Calculated properties

Crystal	Space group	Functional	Remark	Total magnetic moment [μB per formula unit]
Co$_{3}$RhP$_{8}$	#1	r2SCAN meta-GGA	-	0.00
IrCo$_{5}$Ag$_{2}$	#38	optPBE-vdW	another spin order may be lower	9.47
CoCuCrS$_{4}$	#16	PBEsol+SOC	another spin order may be lower	1.90
LiLa2SbO6	R-3	DFT (PBEsol)	-	0.00
Cd$_{4}$TeSe$_{3}$	#25	r2SCAN+rVV10	-	0.00
LuAgS$_{2}$	#166	HSEsol	-	0.00
BaCr$_{2}$As$_{2}$	#139	r2SCAN meta-GGA	-	0.00
rock salt chromium nitride	#225	optB86b-vdW	in its own antiferromagnetic order	0.00
gamma′-TiCo$_{3}$	-	DFT (PBE)	-	2.75
β-bismuth tetratitanate	-	HSE06 hybrid DFT	-	0.00
MnRu$_{2}$Ga$_{3}$	#164	r2SCAN meta-GGA	-	3.28
HMnCl$_{3}$	#2	HSE06 hybrid DFT	not the ground state	5.0
CuZnNiO$_{3}$	#5	r2SCAN+U	-	0.00
CuAl$_{8}$	#139	r2SCAN meta-GGA	-	0.00
Rb$_{2}$HgPdCl$_{6}$	#139	r2SCAN+rVV10	-	0.00
ScBi$_{2}$FeO$_{6}$	#148	DFT (PBEsol)	doubtful: the cells may be in different spin or electronic states, so their differences needn't come from the stated change; another spin order may be lower	5.0